Calculated properties

1. Pd4Mn5PtNi4 in #38: PBEsol (remark: not the ground state) mean distance from Mn to its 12 nearest neighbours 2.686 Å